r2SCAN+U predicts that BaFeSi3O9 (Cc, monoclinic) has a unit cell volume (56 atoms) of 739.2 Å³ and a volume per atom of 13.20 Å³.

HSE06+D3 predicts that BeZn3At8 (C2, monoclinic) has a unit cell volume of 1015 Å³ and a number of atoms in the cell of 24.

r2SCAN predicts that Hf2ZrPt4Sb4 (I-42m, tetragonal) has a unit cell volume (22 atoms) of 506.7 Å³.

SevenNet-0 (machine-learned potential) gives La2IrAg (R-3m) a unit cell volume (hexagonal axes, 12 atoms) of 352.4 Å³.